Computed values

crystal  space group  system  theory  volume [Å³ per atom]
Cu2NiSc3  Cmmm  at 4 GPa  CHGNet 0.3.0 (machine-learned potential)  16.0